Computed values

r²SCAN run on Pa₆UN₁₂ in R3̄ finished: m_e* in the ab plane = 19 m_0, electron m* (∥ c) = 6.1 m_0
r2SCAN+U run on tavorite-type Li₂FeV(PO₄)₂F₂ finished: electron m* at 7° relative to the c axis = 21 m_0